AuCsPo (P63/mmc) / r²SCAN / density 7.55 g/cm³ / energy above competing phases 28 meV/atom / cohesive energy 2.76 eV/atom / states at Fermi level 0.05 per eV per atom
BeCr (Pm-3m), non-spin-polarized / GGA-PBE / density 5.15 g/cm³ / cohesive energy 3.68 eV/atom / states at Fermi level 1.33 per eV per atom
AlHgS2 (C2/m) / r2SCAN+rVV10 / lowest optical vibration at Γ 41 cm⁻¹ / highest vibration at Γ, with the longitudinal shift 512 cm⁻¹
rock-salt NbC, +1.6% equibiaxial strain in (111) / GGA-PBEsol / resistivity times mean free path, ρλ (in the basal plane) 7.274 10⁻¹⁶ Ω m² / resistivity times mean free path, ρλ (along c) 6.970 10⁻¹⁶ Ω m² / energy relative to the unstrained cell 10.30 meV/atom / mean in-plane stress, positive in tension 9.203 GPa